Simulation summary

We ran r2SCAN+U on cobalt manganese vanadium oxide (CoMnV₄O₁₂) (space group No. 1) (for T = 300 K) and found that its cubic forces at classical thermal displacements percent of harmonic is 16, its four phonon percent of heat carrying phonons scattering is 29 and its tunnelling percent of conductivity is 22.
When NaSmTe2 (space group R-3m) (at 300 K) is calculated with r2SCAN+rVV10, the cubic forces at classical thermal displacements percent of harmonic is 23, the four phonon percent of heat carrying phonons scattering is 13 and the tunnelling percent of conductivity is 3.
We ran r2SCAN on ytterbium tantalate (YbTaO₄) (space group No. 13) (for T = 600 K) and found that its cubic forces at classical thermal displacements percent of harmonic is 20, its four phonon percent of heat carrying phonons scattering is 10 and its tunnelling percent of conductivity is 15.
We ran r2SCAN on lithium iodate (LiIO₃) (space group No. 173) (for T = 300 K) and found that its cubic forces at classical thermal displacements percent of harmonic is 17, its four phonon percent of heat carrying phonons scattering is 11 and its tunnelling percent of conductivity is 15.